With HSE06 hybrid DFT, we obtain for the complex formed by Si-site Mg and C-site S (MgSi–SC) in 4H-SiC (No. 186) (remark: at or just beyond a band edge in HSE06) a (+2/+1) CTL above the VBM of -0.03 eV and a (+2/+1) CTL below the CBM of 3.17 eV.
With r2SCAN with HSE06 band edges, we obtain for a H interstitial defect (H_i) in low-BaSi2O5 a (+1/-1) CTL above the VBM of 4.40 eV and a (+1/-1) CTL below the CBM of 2.21 eV.
Calculations on Ga on Zr's site next to Si on Zr's site in monoclinic ZrO2 (P21/c) with PBE0 (remark: some electrons of Ga_Zr–Si_Zr(-3) may be the host's own; the host may rearrange around Ga_Zr–Si_Zr(-3); a level of Ga_Zr–Si_Zr may be missing) yield a (-1/-3) CTL above the VBM of 5.50 eV.
Calculations on Al on Zr's site in Cu2ZrTe3 (C2/m) with r2SCAN+rVV10 with HSE06 band edges yield an acceptor ionization energy (0/-1) of 0.02 eV and a (0/-1) CTL below the CBM of 0.28 eV.
With r2SCAN with HSE06 band edges, we obtain for Sb-site C (CSb) in Hf2Pd2AlSb (No. 122) an acceptor ionization energy (0/-1) of 0.05 eV and a (0/-1) CTL below the CBM of 0.64 eV.
Calculations on C on N's site next to S on N's site in wurtzite AlN (P63mc) with r2SCAN meta-GGA (remark: at or just beyond a band edge in HSE06) yield an acceptor ionization energy (0/-1) of 5.06 eV.
With r2SCAN with HSE06 band edges, we obtain for Sb-site Fe (FeSb) in Sb2O3 (No. 56) (remark: further charges may be stable) a (+1/0) CTL above the VBM of 0.55 eV, a donor ionization energy (+1/0) of 2.64 eV, an acceptor ionization energy (0/-1) of 1.32 eV, a (0/-1) CTL below the CBM of 1.87 eV and a (-1/-2) CTL above the VBM of 2.91 eV.
Calculations on C on O's site in β-PbO (Pbcm) with HSE06 hybrid DFT yield a (+4/+3) CTL above the VBM of 0.54 eV and a (+4/+3) CTL below the CBM of 2.41 eV.
With r2SCAN+rVV10 with HSE06 band edges, we obtain for Cd-site vanadium in ordered CdTe0.5Se0.5 (No. 122) a (+1/0) CTL above the VBM of 1.06 eV and a donor ionization energy (+1/0) of 0.41 eV.
Calculations on the complex formed by Zn-site Li and a Ga monovacancy (LiZn–VGa) in InGaZnO4 (No. 10) (ordered arrangement of the alloy atoms) with PBE0 (remark: the host may rearrange around Li_Zn–v_Ga(-1); Li_Zn–v_Ga(-3) can rearrange into a lower defect; Li_Zn–v_Ga can rearrange into a lower defect) yield a (-1/-3) CTL above the VBM of 2.45 eV.
With HSE06 hybrid DFT, we obtain for Mg on Cu's site in NaCuZrS3 (Cmcm) (remark: further charges may be stable) a (+1/0) CTL above the VBM of 1.39 eV and a donor ionization energy (+1/0) of 0.01 eV.
Calculations on W-site Nb (NbW) in Sc2W3O12 (No. 60) (crystallographic site 8d, x/a = 0.14, y/b = 0.4, z/c = 0.38) with r2SCAN with HSE06 band edges (remark: further charges may be stable) yield a (+2/-1) CTL above the VBM of 1.44 eV and a (+2/-1) CTL below the CBM of 4.31 eV.
With DD-RSH-CAM, we obtain for an O monovacancy (VO) in GeO (No. 29) a (+2/+1) CTL above the VBM of 0.26 eV, a (+2/+1) CTL below the CBM of 2.99 eV, a (+1/0) CTL above the VBM of 0.81 eV, a donor ionization energy (+1/0) of 2.44 eV, a (0/-2) CTL above the VBM of 2.19 eV and a (0/-2) CTL below the CBM of 1.05 eV.
With r2SCAN with HSE06 band edges, we obtain for Co vacancy in skutterudite Co2Ge3S3 (R-3) (site 18f at 0.0 0.5 0.76) (remark: further charges may be stable) an acceptor ionization energy (0/-1) of 0.29 eV and a (0/-1) CTL below the CBM of 0.90 eV.
Calculations on a Cu interstitial defect (Cu_i) in monoclinic Ag2CO3 with HSE06 hybrid DFT yield a (+1/-1) CTL above the VBM of 1.51 eV and a (+1/-1) CTL below the CBM of 0.37 eV.
With HSE06 hybrid DFT, we obtain for interstitial Pb in cerussite (PbCO3) (Pnma) (remark: further charges may be stable) a (+4/+2) CTL above the VBM of 0.33 eV, a (+4/+2) CTL below the CBM of 4.29 eV, a (+2/0) CTL above the VBM of 3.33 eV and a (+2/0) CTL below the CBM of 1.30 eV.
With r2SCAN with HSE06 band edges, we obtain for Se-site N (NSe) in Cu2CdSiSe4 (No. 31) (2a (0, 0.29, 0.16)) (remark: further charges may be stable) an acceptor ionization energy (0/-1) of 0.39 eV and a (0/-1) CTL below the CBM of 1.18 eV.
With HSE06 hybrid DFT, we obtain for Cd-site Li (LiCd) in Cu2CdGeSe2S2 (No. 42) an acceptor ionization energy (0/-1) of 0.05 eV and a (0/-1) CTL below the CBM of 1.17 eV.
With r2SCAN+rVV10 with HSE06 band edges, we obtain for Mg-site Li (LiMg) in SrMg2Sb2 (No. 164) an acceptor ionization energy (0/-1) of 0.04 eV and a (0/-1) CTL below the CBM of 1.47 eV.
With HSE06 hybrid DFT, we obtain for interstitial H in Cu2MoO4 (Fddd) (remark: further charges may be stable) a (+1/-1) CTL above the VBM of 1.22 eV and a (+1/-1) CTL below the CBM of 1.32 eV.
With r2SCAN with HSE06 band edges, we obtain for In-site Sn (SnIn) in ordered In0.75Al0.25P (No. 215) a (+1/0) CTL above the VBM of 1.99 eV and a donor ionization energy (+1/0) of 0.02 eV.
With HSE06 hybrid DFT, we obtain for Si-site Sn (SnSi) in amorphous Si0.4N0.4O0.2 (⟨…⟩ over sites) (remark: this method failed its lab check in oxides; a learned potential made the glass) an acceptor ionization energy (0/-1) of 3.30 eV, a (0/-1) CTL below the CBM of 1.38 eV, a (-1/-2) CTL above the VBM of 3.04 eV, a (-1/-2) CTL below the CBM of 1.65 eV, a (0/-2) CTL above the VBM of 3.17 eV and a (0/-2) CTL below the CBM of 1.51 eV.
Calculations on the complex formed by an As antisite on the Ga site and a H interstitial defect (As_Ga–H_i) in ZB GaAs with r2SCAN meta-GGA yield a (+1/-1) CTL above the VBM of 0.84 eV.
Calculations on a Ge monovacancy (VGe) in α-GeS with r2SCAN+rVV10 with HSE06 band edges yield an acceptor ionization energy (0/-1) of 0.17 eV, a (0/-1) CTL below the CBM of 1.51 eV, a (-1/-2) CTL above the VBM of 0.25 eV and a (-1/-2) CTL below the CBM of 1.44 eV.